First-principles data

At the r2SCAN level, BeTlB₃O₆ (space group Pna2₁) shows a formation energy per atom of -2.46 eV/atom. According to r2SCAN, Rb3Sr2SbO6 (space group C2/m) has a magnitude of e²qQ/h at the Sb site of 19.6 MHz and a highest-frequency Sb NQR line of 5.74 MHz. According to r2SCAN, In₉Mg₃Sr (space group C2/m) has an interband part of Im ε(ω) at a photon energy of 0.5 eV of 164, an interband part of Im ε(ω) at a photon energy of 0.75 eV of 99, an interband part of Im ε(ω) at a photon energy of 1 eV of 59, an interband part of Im ε(ω) at a photon energy of 1.25 eV of 43, an interband part of Im ε(ω) at a photon energy of 1.5 eV of 34 and an interband part of Im ε(ω) at a photon energy of 2 eV of 25. At the r2SCAN+rVV10 level, melt-quenched amorphous Sn-In-Ga-O (cation ratio Sn:In:Ga = 63:29:8) (remark: a learned potential made the glass) shows a minimum thermal conductivity at room temperature (Cahill-Pohl model) of 0.96 W m-1 K-1, a Cahill minimum lattice thermal conductivity κ_min at high temperature of 1.1 W m-1 K-1, a P-wave velocity VP of 5.25 km/s and a shear-wave velocity VS of 2.67 km/s.